When rubidium tetrachlorocuprate(II) in Cmce is calculated with rev-vdW-DF2, the local spin moment on Cu is 0.43 μB.